Calculated properties

r2SCAN gives RuPuRbO<sub>6</sub> in No. 74 an energy above hull of 63 meV/atom, a cohesive energy of 4.98 eV/atom, a density of 6.04 g/cm³ and a formation energy with spin-orbit coupling of -1.999 eV/atom.
r²SCAN+U predicts that Sr<sub>2</sub>MnO<sub>6</sub>H<sub>6</sub> in No. 14 has an energy above hull of 0.0 meV/atom and a density of 3.72 g/cm³.
r²SCAN+rVV10 predicts that Ga<sub>2</sub>AgLiTe<sub>4</sub> in No. 82 has an energy above hull of 0.0 meV/atom, a cohesive energy of 3.12 eV/atom, a density of 5.34 g/cm³ and a formation energy with spin-orbit coupling of -0.502 eV/atom.
r2SCAN predicts that B-type Lu<sub>2</sub>O<sub>3</sub> has an energy above hull of 43 meV/atom, a cohesive energy of 7.25 eV/atom and a density of 10.28 g/cm³. When Lu2O3 (phase not stated) is measured, the density is 9.42 g/cm³ (cubic).
r²SCAN+rVV10 predicts that SO<sub>3</sub> in No. 40 has an energy above hull of 34 meV/atom, a cohesive energy of 4.04 eV/atom and a density of 2.65 g/cm³. In the lab, SO3 (phase not stated) shows a cohesive energy of 1480.8 kJ/mol, or 3.8369 eV per atom (enthalpy of atomisation at 298.15 K) and a density of 2.29 g/cm³ (298 K).
r²SCAN+rVV10 gives La<sub>2</sub>AgKBr<sub>8</sub> in No. 10 an energy above hull of 109 meV/atom, a cohesive energy of 3.87 eV/atom and a density of 4.16 g/cm³.
r²SCAN+rVV10 gives SrLaAuTe2S in Cmcm an energy above hull of 98 meV/atom, a cohesive energy of 4.58 eV/atom, a density of 6.82 g/cm³ and a formation energy with spin-orbit coupling of -1.566 eV/atom.
r²SCAN+rVV10 predicts that C<sub>16</sub>H<sub>9</sub>NO<sub>6</sub> in No. 7 has an energy above hull of 335 meV/atom, a cohesive energy of 5.43 eV/atom and a density of 1.65 g/cm³.
r²SCAN+rVV10 predicts that Sn<sub>3</sub>ULi<sub>2</sub>Se<sub>6</sub> in No. 12 has an energy above hull of 54 meV/atom, a cohesive energy of 3.92 eV/atom, a density of 5.91 g/cm³ and a formation energy with spin-orbit coupling of -0.927 eV/atom.
r2SCAN predicts that Sr<sub>4</sub>LiB<sub>3</sub>N<sub>6</sub> in No. 229 has an energy above hull of 0.0 meV/atom, a cohesive energy of 5.28 eV/atom and a density of 3.81 g/cm³. In experiments on it, the density is 3.797 g/cm³ (cubic, X-ray density).
r2SCAN predicts that SnCaSr in No. 216 has an energy above hull of 74 meV/atom, a cohesive energy of 3.11 eV/atom, a density of 3.47 g/cm³ and a formation energy with spin-orbit coupling of -0.735 eV/atom.
r²SCAN+U predicts that IrCuLa<sub>2</sub>O<sub>6</sub> in No. 12 has an energy above hull of 35 meV/atom, a density of 8.27 g/cm³ and a formation energy with spin-orbit coupling of -2.379 eV/atom.
r²SCAN+rVV10 predicts that C<sub>11</sub>H<sub>24</sub>N<sub>2</sub>O<sub>4</sub> in No. 1 has an energy above hull of 65 meV/atom, a cohesive energy of 4.35 eV/atom and a density of 1.31 g/cm³.
r2SCAN gives CaAl2O4 in P21/c an energy above hull of 10 meV/atom, a cohesive energy of 6.26 eV/atom and a density of 3.00 g/cm³. When CaAl2O4 (P21/c) is measured, the density is 2.98 g/cm³ (monoclinic, 298 K).
r2SCAN predicts that Cr<sub>2</sub>BaTl<sub>2</sub>O<sub>8</sub> in No. 166 has an energy above hull of 0.0 meV/atom, a cohesive energy of 4.79 eV/atom, a density of 6.08 g/cm³ and a formation energy with spin-orbit coupling of -1.999 eV/atom.
r²SCAN+U+rVV10 gives CoNa₃K₃Br₈ in R3̄m, rhombohedral an energy above hull of 34 meV/atom and a density of 3.18 g/cm³.